Simulation summary

LiSi2N3 in Cmc21 | r2SCAN meta-GGA | optical dielectric constant 4.02 | ionic part of the relative permittivity 4.42 | optical index n 2.00 | optical birefringence 0.042 | reflectance in the transparent region below the gap 0.112 | high-frequency polarizability α∞ 6.96 Å³ per formula unit